Simulation summary

trigonal TaC (tantalum monocarbide) in P3m1
functional: rVV10
volume of the conventional unit cell (6 atoms): 76.67 Å³

TlAl2AsO6 in C2/m
functional: r²SCAN+rVV10
unit cell volume: 273.4 Å³
number of formula units Z: 2
volume per atom: 13.67 Å³

tetragonal GeO4Po in I4_1/amd
functional: r²SCAN
conventional cell volume (Z = 4): 319.4 Å³
volume per atom: 13.31 Å³

cubic Al2OsRh in Fm-3m
functional: GGA-PBE
unit cell volume: 219.4 Å³
number of formula units Z: 4

Sr3Ca3Pb8S14 in Pm
functional: r²SCAN+rVV10
unit-cell volume: 724.9 Å³
number of atoms in the cell: 28
volume per atom: 25.89 Å³

cubic Pd7Y in Fm-3m
functional: SG4
unit cell volume: 497.3 Å³
number of atoms in the cell: 32

monoclinic Cs2Hg2S3 in C2/m
functional: PET-OMAD-S (machine-learned potential)
unit-cell volume: 433.0 Å³
number of atoms in the cell: 14

orthorhombic Co5La in Cccm
functional: LDA
unit cell volume: 316.4 Å³
number of formula units Z: 4

orthorhombic CsHO in Cmc2_1
functional: LDA
unit cell volume (12 atoms): 190.8 Å³

tetragonal Al3MgRh4 in I4/mmm
functional: GGA-PBEsol
cell volume V: 428.5 Å³
number of formula units Z: 4

cubic LaNbO4 (lanthanum niobate) in F-43m
functional: r²SCAN
unit cell volume (24 atoms): 859.6 Å³

rhombohedral Co2Fe6Mn in R-3
functional: r²SCAN
unit cell volume (hexagonal axes): 318.6 Å³
number of formula units Z: 3

hexagonal N6Ta5 in P6_3/mcm
functional: SevenNet-0 (machine-learned potential)
volume of the conventional unit cell: 247.2 Å³
number of formula units Z: 2

monoclinic As4B2GaIn in Cm
functional: PET-MAD-S 1.6 (machine-learned potential)
unit cell volume: 301.5 Å³
number of formula units Z: 2
volume per atom: 18.84 Å³

cubic cobalt hexafluorozirconate
functional: MACE-MPA-0 (machine-learned potential)
unit cell volume: 546.7 Å³
number of formula units Z: 4
volume per atom: 17.09 Å³

orthorhombic GeO4Sn in Cmmm
functional: r²SCAN
unit cell volume (12 atoms): 128.0 Å³
volume per atom: 10.67 Å³

Ga2AlN3 in I-4m2
functional: PET-OMAD-S+D3(BJ) (machine-learned potential)
unit cell volume: 130.6 Å³
number of atoms in the cell: 12
volume per atom: 10.89 Å³

tetragonal FeSi2V2 in P4/mbm
functional: r²SCAN
remark: doubtful
unit-cell volume: 126.4 Å³
number of formula units Z: 2

cubic AlCuNbNi in F-43m
functional: SevenNet-0 (machine-learned potential)
unit cell volume: 222.6 Å³
number of formula units Z: 4
volume per atom: 13.91 Å³

As3PSe6 in Cm
functional: r²SCAN+D3(BJ)
unit cell volume (20 atoms): 476.1 Å³
volume per atom: 23.80 Å³

orthorhombic AgAu3Ti2 in Imma
functional: r²SCAN
unit cell volume (Z = 4): 410.2 Å³

LiVF3 in R32
functional: r²SCAN
unit-cell volume (hexagonal axes, 30 atoms): 318.3 Å³

MgSe in I-43d
functional: r²SCAN
conventional cell volume: 607.9 Å³
number of atoms in the cell: 24
volume per atom: 25.33 Å³

hexagonal LiInO2 (lithium indium oxide) in P-6m2
functional: GGA-PBEsol
unit cell volume (4 atoms): 48.65 Å³
volume per atom: 12.16 Å³